formula & space group & system & theory & R(589 nm) [%] & n at 589 nm & k (589 nm) & n at 193 nm & k (193 nm) \\
\hline
Cs$_5$AuO$_2$Se & P4/mmm & lattice fixed to that of Cs$_5$AuO$_2$Te & DFT (r2SCAN) & 12.08 & 2.064 & 0.042 & 1.384 & 0.842 \\
Ta2Zn & Fmmm & -1% uniaxial strain along [010] & WC & 54.12 & 3.055 & 3.193 & 1.397 & 2.580 \\
In$_5$BP$_3$Sb$_3$ & P3m1 & - & DFT (PBEsol) & 41.95 & 4.099 & 1.498 & 0.867 & 2.229 \\